Q: What does r²SCAN give for Zr2IrPd (space group Amm2)?
A: The real part of the dielectric function at 633 nm is 2.1 and the imaginary part of the dielectric function at 633 nm is 22.

Q: What does r²SCAN give for Al2TiO5 (space group Cmc21)?
A: The volume is 10.2 A^3/atom.

Task: estimate the r²SCAN result for orthorhombic Ti3CSe (space group Cmcm).
Answer: calculated band-gap energy 0.00 eV

Task: estimate the r2SCAN + spin-orbit coupling result for trigonal Sc2Te3 (space group P-31c) (remark: The undoped crystal's own electrons and holes change the coefficient by 10 μV/K or more up to 10¹⁸ per cm³ at 300 K, up to 10¹⁹ at 600 K and up to 10²⁰ at 900 K, and the second set's often at heavier doping and lower temperature too. Those values hang on the gap, and on giving electrons and holes the same relaxation time. r2SCAN usually makes a gap too narrow. HSE06 gives these bands a gap of 0.54 eV).
Answer: Seebeck coefficient S (undoped, DOS scattering, 300 K) 286 μV/K, Seebeck coefficient S (undoped, DOS scattering, 600 K) 165 μV/K and Seebeck coefficient S (undoped, DOS scattering, 900 K) 129 μV/K